formula	functional	remark	result
GaAs:Be (N_Be = 10^19.8 cm⁻³, T_growth = 800 °C, anion share = 0.55)	our DFT code (r2SCAN)	-	common logarithm of the number of holes per cubic centimeter 19.80; log₁₀ solid solubility (cm⁻³) 20.67; dopant chemical potential relative to saturation -0.472 eV
GaSb with 45% GaAs, doped with 10^17.8 cm⁻³ Zn, grown at 450 °C with anion share 0.7 and 10^−1 bar of hydrogen, annealed at 450 °C	VASP (PBEsol with hybrid band edges)	-	common logarithm of the number of holes per cubic centimeter 17.75; base-10 logarithm of the compensating charge per cubic centimeter 12.64; dopant chemical potential relative to saturation -0.626 eV
sodium-doped SnSe with a dopant concentration of 10^19.03 cm⁻³, annealed at 250 °C after growth at 380 °C, an anion share of 1 and a hydrogen partial pressure of 10^−2 bar	HSE (33% exact exchange) defect energies in mass action	-	common logarithm of the number of holes per cubic centimeter 19.04; base-10 logarithm of the compensating charge per cubic centimeter 14.04; log₁₀ solid solubility (cm⁻³) 19.16; dopant chemical potential relative to saturation -0.0342 eV
arsenic-doped ZnTe with a dopant concentration of 10^16 cm⁻³, annealed at 500 °C after growth at 1000 °C, an anion share of 1 and a hydrogen partial pressure of 10^−1 bar	VASP (PBEsol)	-	common logarithm of the number of holes per cubic centimeter 19.50; acceptor ionisation energy 0.0447 eV; log₁₀ solid solubility (cm⁻³) 19.11; dopant chemical potential relative to saturation -0.796 eV
ZnSe grown in a hydrogen ambient (10^0 bar, 900 °C, anion share 0) with N at a doping level of 10^19.55 cm⁻³	our DFT code (r2SCAN)	-	common logarithm of the number of holes per cubic centimeter 18.41; base-10 logarithm of the compensating charge per cubic centimeter 17.53; dopant chemical potential relative to saturation 0.0509 eV
CuGaO2, doped with 10^18 cm⁻³ Mg, grown at 910 °C with anion share 0.7 and copper share 0.5 and 10^0 bar of hydrogen, annealed at 600 °C	our DFT code (r2SCAN)	hydrogen from H2 or its compound with the anion, whichever gives it the lower chemical potential	common logarithm of the number of holes per cubic centimeter 19.53; base-10 logarithm of the compensating charge per cubic centimeter 14.58; dopant chemical potential relative to saturation -1.10 eV
Si–25% Ge alloy with aluminum doping of 10^19.6 cm⁻³, grown at 900 °C under a hydrogen partial pressure of 10^−1 bar and post-annealed at 300 °C	HSE (25% exact exchange in Si, 33% in Ge) defect energies with mass action	-	common logarithm of the number of holes per cubic centimeter 19.60; dopant chemical potential relative to saturation 0.00409 eV
WS₂:Nb (N_Nb = 10^20.3 cm⁻³, T_growth = 1100 °C, anion share = 1)	our DFT code (r2SCAN)	-	common logarithm of the number of holes per cubic centimeter 20.30; dopant chemical potential relative to saturation -0.270 eV
silicon containing 10^20.25 boron atoms per cm³, grown in a 10^−1 bar hydrogen atmosphere at 1200 °C and then heat-treated at 300 °C	VASP (PBEsol)	-	common logarithm of the number of holes per cubic centimeter 20.25; dopant chemical potential relative to saturation 0.0106 eV
CuI:Na (N_Na = 10^16.5 cm⁻³, T_growth = 190 °C, anion share = 0.75)	HSE (33% exact exchange) defect energies in mass action	-	common logarithm of the number of holes per cubic centimeter 19.84; log₁₀ solid solubility (cm⁻³) 12.00; dopant chemical potential relative to saturation 0.414 eV
Be-doped (10^19 cm⁻³) BAs alloyed with 15% BP and grown at 800 °C with an anion share of 0.5	VASP (PBEsol)	-	common logarithm of the number of holes per cubic centimeter 19.00; log₁₀ solid solubility (cm⁻³) 19.55; dopant chemical potential relative to saturation -0.231 eV
lithium-doped ZnTe with a dopant concentration of 10^16.3 cm⁻³, annealed at 450 °C after growth at 1000 °C, an anion share of 0.7 and a hydrogen partial pressure of 10^0 bar	our DFT code (r2SCAN)	-	common logarithm of the number of holes per cubic centimeter 18.94; base-10 logarithm of the compensating charge per cubic centimeter 13.13; log₁₀ solid solubility (cm⁻³) 20.64; dopant chemical potential relative to saturation -1.31 eV
SnS:Na (N_Na = 10^18.35 cm⁻³, T_growth = 380 °C, anion share = 1)	our DFT code (r2SCAN)	-	common logarithm of the number of holes per cubic centimeter 19.73; acceptor ionisation energy 0.00141 eV; log₁₀ solid solubility (cm⁻³) 20.27; dopant chemical potential relative to saturation -0.368 eV
GaAs, doped with 10^17.35 cm⁻³ Mg, grown at 720 °C with anion share 0.28 and 10^−1 bar of hydrogen, annealed at 550 °C	VASP (PBEsol with hybrid band edges)	-	common logarithm of the number of holes per cubic centimeter 17.32; base-10 logarithm of the compensating charge per cubic centimeter 12.47; dopant chemical potential relative to saturation -0.363 eV
(Nb, O) co-doped MoS₂–5% WS₂ (10^20.6 cm⁻³ Nb, 10^16.3 cm⁻³ O) annealed at 675 °C after growth at 1100 °C in 10^−4 bar of hydrogen at anion share 1	our DFT code (r2SCAN)	hydrogen from H2 or its compound with the anion, whichever gives it the lower chemical potential	common logarithm of the number of holes per cubic centimeter 20.60; log₁₀ solid solubility (cm⁻³) 20.71; dopant chemical potential relative to saturation -0.0807 eV
CdTe:Li (N_Li = 10^18.3 cm⁻³, T_growth = 1000 °C, anion share = 0.3)	our DFT code (r2SCAN)	-	common logarithm of the number of holes per cubic centimeter 18.18; base-10 logarithm of the compensating charge per cubic centimeter 16.95; log₁₀ solid solubility (cm⁻³) 21.39; dopant chemical potential relative to saturation -0.753 eV